Computed values

| Formula | Symmetry | Theory | Result |
|---|---|---|---|
| Sr3SnN | Pm-3m | r²SCAN+rVV10 | cell volume V 141.6 Å³; number of atoms in the cell 5 |
| YScCO | P6_3mc | HSE06 | cell volume V (8 atoms) 122.4 Å³ |
| Hg8Te3Se2S3 | P4mm | SevenNet-0 (machine-learned potential) | cell volume V 563.2 Å³; number of formula units Z 1; volume per atom 35.20 Å³ |
| ZrRh2Au | P4/mmm | HSE12s | cell volume V 62.92 Å³; number of formula units Z 1 |
| B2 YMg | Pm-3m | r2SCAN | cell volume V (Z = 1) 55.42 Å³; volume per atom 27.71 Å³ |
| AgCuSb2S4 | P2_1/m | r²SCAN+D4 | cell volume V (Z = 2) 351.5 Å³; volume per atom 21.97 Å³ |
| elpasolite Cs2LiYCl6 | Fm-3m | r2SCAN | cell volume V 1152 Å³; number of formula units Z 4 |
| Lu2Co5RuB4 | Cmmm | PBEsol | cell volume V (Z = 2) 257.2 Å³; volume per atom 10.72 Å³ |
| ordered In0.5Ga2.5BN4 | R3m | r2SCAN | cell volume V (hexagonal axes, 48 atoms) 504.6 Å³ |
| MgCu2O3 | Pmmn | PBE | cell volume V (12 atoms) 125.3 Å³; volume per atom 10.44 Å³ |
| Y2ScCuAg2O6 | C2 | r2SCAN | cell volume V (24 atoms) 364.2 Å³ |
| Al2SnS | I-42d | r2SCAN | cell volume V (16 atoms) 395.5 Å³ |
| Ga4As3N | P-43m | PBE | cell volume V (8 atoms) 162.1 Å³ |
| SnO2 | P-3m1 | PBE+D3 | cell volume V (3 atoms) 41.90 Å³ |
| Rb2CdF2Br2 | I4/mmm | r2SCAN | cell volume V 357.2 Å³; number of formula units Z 2; volume per atom 25.51 Å³ |
| B2 TiRu | Pm-3m | r2SCAN | cell volume V 28.93 Å³; number of formula units Z 1 |
| CuCr2O4 | I41/amd | r²SCAN+U | cell volume V 285.3 Å³; number of formula units Z 4 |
| TiPd3In | P4/mmm | r2SCAN | cell volume V (Z = 2) 161.7 Å³ |
| SbBP2 | P3m1 | PBE | cell volume V (4 atoms) 79.18 Å³ |
| TiTa2C3 | P-3m1 | PBEsol | cell volume V 63.84 Å³; number of atoms in the cell 6 |
| Cs2KAt3 | P-3m1 | LDA | cell volume V 307.5 Å³; number of atoms in the cell 6 |
| CuHFCl | R3m | LDA | cell volume V (hexagonal axes) 184.9 Å³; number of atoms in the cell 12 |
| PdCuAuSn | Pmm2 | PBEsol | cell volume V 127.9 Å³; number of atoms in the cell 8 |
| Au2Ag3 | Immm | TM | cell volume V 168.7 Å³; number of formula units Z 2 |